First-principles data

Q: What does r2SCAN give for Sn₅SiGe₆ (P3m1, no. 156)?
A: The unit-cell volume (12 atoms) is 330.0 Å³.